Simulation summary

PoCl (C2/m, no. 12), ε_biax = +1.5% in the (001) plane / r²SCAN+D3(BJ) / min. optical phonon freq. at Γ (imag. as negative) 31.73 cm-1
MnTlCs2Cl6 (Fm-3m, no. 225) / hybrid DFT (HSE06) / magnitude of the largest Mn magnetic moment within atomic spheres 4.29 μB / magnitude of the largest Tl magnetic moment within atomic spheres 0.10 μB
InPr2Ge2 (P4/mbm, no. 127) / DFT (r2SCAN) / elastic shear modulus 36.8 GPa / modulus of elasticity in tension 93.0 GPa / Poisson ratio 0.26 / calculated density 7.09 g/cm^3 / bulk modulus B 64.4 GPa / universal anisotropy 0.65
ABW-type LiZnPO4·H2O / DFT (r2SCAN) / one-dimensional rms displacement of Li atoms at 298 K 0.133 Å / one-dimensional rms displacement of Zn atoms at 298 K 0.112 Å / one-dimensional rms displacement of H atoms at 298 K 0.273 Å / one-dimensional rms displacement of P atoms at 298 K 0.099 Å / one-dimensional rms displacement of O atoms at 298 K 0.138 Å
scheelite-type BaMoO4 (I41/a), holes / HSE06 + spin-orbit coupling / Seebeck coefficient at room temperature and a carrier concentration of 1e+18 cm⁻³ 772 uV/K / Seebeck coefficient at room temperature and a carrier concentration of 1e+19 cm⁻³ 574 uV/K / Seebeck coefficient at room temperature and a carrier concentration of 1e+20 cm⁻³ 376 uV/K / Seebeck coefficient at room temperature and a carrier concentration of 1e+21 cm⁻³ 186 uV/K
NbTa7 (I4/mmm, no. 139) / DFT (r2SCAN) / B0 200 GPa
KVO8I2 (P21/c, no. 14) / DFT (r2SCAN) / formation enthalpy -1.22 eV/atom
AuZr2Hf (P4mm, no. 99) / DFT (r2SCAN) / imaginary part of the dielectric constant due to interband transitions at 0.5 eV 79 / imaginary part of the dielectric constant due to interband transitions at 0.75 eV 55 / imaginary part of the dielectric constant due to interband transitions at 1 eV 42 / imaginary part of the dielectric constant due to interband transitions at 1.25 eV 40 / imaginary part of the dielectric constant due to interband transitions at 1.5 eV 32 / imaginary part of the dielectric constant due to interband transitions at 2 eV 27
NbKS6 (Cc, no. 9) / r²SCAN + spin-orbit coupling / valence-band spin splitting Δv 5 meV / spin splitting of the conduction band 12 meV
Ag2CdGeSe2Te2 (C2), +0.5% uniaxial strain along [010] / DFT (r2SCAN) (remark: without LO-TO splitting) / highest-frequency Γ mode without LO–TO splitting 253 cm-1
MnMg3O4 (Pm-3m, no. 221) / r²SCAN+U / maximum local magnetic moment 4.15 μB / μ_0M_s 0.00 T / energy of the lowest non-ferromagnetic order relative to the ferromagnetic state -79 meV per magnetic atom
amorphous SiO2-SrO (molar ratio 78:22) / DFT (r2SCAN) (remark: a learned potential made the glass) / per-atom formation energy -3.003 eV/atom